MgCu5 (space group P-62m) / r2SCAN meta-GGA / volume of the unit cell 74.99 Å³ / number of atoms in the cell 6 / volume per atom 12.50 Å³
hexagonal Ni3Sn / SCAN+rVV10 / volume of the unit cell (Z = 2) 98.71 Å³
CaGe2S3 (space group P-3m1) / OFR2 / volume of the unit cell 123.2 Å³ / number of atoms in the cell 6 / volume per atom 20.53 Å³
Cr3Pt (space group Pm-3n) / r2SCAN meta-GGA / volume of the unit cell 111.6 Å³ / number of atoms in the cell 8